Calculated properties

Mo4MnSiB2 (space group I4/mcm); r2SCAN meta-GGA; formation energy: -0.46 eV atom⁻¹
tetragonal Ag₂AlGaSe₄ (space group I-4); r2SCAN meta-GGA; formation energy: -0.64 eV atom⁻¹
TaPt4Se8Te2 (space group P3m1); rVV10; formation energy: -0.35 eV atom⁻¹
rhombohedral La₂FeSnO₆ (space group R-3); r²SCAN+rVV10 (remark: not the ground state; doubtful: it includes the strain energy of another functional's geometry); formation energy: -2.77 eV atom⁻¹